Computed values

| crystal | space group | system | theory | remark | result |
|---|---|---|---|---|---|
| monoclinic Fe2Rh4Ir3 | C2/m, #12 | - | DFT-r2SCAN | metallic, and in good metals electrons carry most of the heat | B/G 1.88; longitudinal speed of sound 5.63 km s⁻¹; shear wave velocity 3.14 km s⁻¹; Debye sound velocity vD 3.50 km s⁻¹; Debye characteristic temperature 436 K; lower limit of lattice thermal conductivity 1.2 W/(m K) |
| FeBr3 | R-3 | at 600 K | r2SCAN+U+rVV10 | - | frequency below which phonons contribute 50% of κL 36 cm^-1; frequency below which phonons contribute 90% of κL 90 cm^-1 |